DFT results

SrPd2Al (Pmmn)
functional: SCAN
N(E) within ~0.4 eV of E_F: 0.351 states/eV per atom